Simulation summary

Crystal; Symmetry; Method; Remark; ΔH_mix relative to MgThN2 (Pmmn) and ZnThN2 (Pmmn) [meV/atom]
Th2ZnMgN4; Pmm2; revTPSS; doubtful: it includes the strain energy of another functional's geometry; -6.164